With r²SCAN+rVV10, we obtain for ε-GaSe(0001) grown on TlSbTe$_{2}$(0001) an ideal work of separation (W$_{sep}$) of 0.18 J m⁻², a shortest nearest-neighbour distance across the interface of 3.41 Å and an interfacial dipole energy of 0.05 eV.
Calculations on rhombohedral MoS$_{2}$(0001) grown on hexagonal CdS(0001)A with r²SCAN+rVV10 yield an ideal work of separation (W$_{sep}$) of 0.359 J m⁻², a shortest nearest-neighbour distance across the interface of 3.21 Å and an interfacial dipole energy of -0.242 eV.
With r²SCAN+rVV10, we obtain for CaCN$_{2}$(01-12) grown on hexagonal BN(0001) an ideal work of separation (W$_{sep}$) of 0.346 J m⁻², a shortest nearest-neighbour distance across the interface of 2.98 Å and an interfacial dipole energy of 0.306 eV.
With r²SCAN+rVV10, we obtain for Li$_{2}$PdO$_{2}$(001) grown on BaTe(100) an ideal work of separation (W$_{sep}$) of 0.463 J m⁻², a shortest nearest-neighbour distance across the interface of 2.76 Å and an interfacial dipole energy of -0.700 eV.
Calculations on RbHgF$_{3}$(110) grown on CuGaSe$_{2}$(110) with r²SCAN+rVV10 yield an ideal work of separation (W$_{sep}$) of 0.95 J m⁻², a shortest nearest-neighbour distance across the interface of 1.82 Å and an interfacial dipole energy of 0.14 eV.
With r²SCAN+rVV10, we obtain for C2/c Nb2O5(100) on Pbcm TlF(100) an ideal work of separation (W$_{sep}$) of 0.685 J m⁻², a shortest nearest-neighbour distance across the interface of 2.10 Å and an interfacial dipole energy of 1.86 eV.
With r²SCAN+rVV10, we obtain for I4/mmm Hf3Te2(001) on P63/mmc La(0001) an ideal work of separation (W$_{sep}$) of 1.37 J m⁻², a shortest nearest-neighbour distance across the interface of 3.16 Å and a work function of Hf$_{3}$Te$_{2}$ minus that of La of 0.70 eV.
With r²SCAN+rVV10, we obtain for Na(100) grown on LaMg$_{3}$(100) an ideal work of separation (W$_{sep}$) of 0.725 J m⁻², a shortest nearest-neighbour distance across the interface of 3.19 Å and a work function of Na minus that of LaMg$_{3}$ of -0.735 eV.
With r²SCAN+rVV10, we obtain for B$_{4}$C(010) grown on LuN(100) an ideal work of separation (W$_{sep}$) of 2.57 J m⁻², a shortest nearest-neighbour distance across the interface of 1.38 Å and an interfacial dipole energy of 1.90 eV.
With r²SCAN+rVV10, we obtain for I4/mmm CaO2(001) on F-43m GaP(110) an ideal work of separation (W$_{sep}$) of 1.77 J m⁻², a shortest nearest-neighbour distance across the interface of 1.56 Å and an interfacial dipole energy of -0.49 eV.
With r²SCAN+rVV10, we obtain for MnTe(10-10) grown on ZrSiO$_{4}$(100) an ideal work of separation (W$_{sep}$) of 0.32 J m⁻², a shortest nearest-neighbour distance across the interface of 2.09 Å and an interfacial dipole energy of 0.59 eV.
Calculations on Tl2PtCl6 (111) on a HgF2 (111) substrate with r²SCAN+rVV10 yield an ideal work of separation (W$_{sep}$) of 0.47 J m⁻², a shortest nearest-neighbour distance across the interface of 2.48 Å and an interfacial dipole energy of -0.69 eV.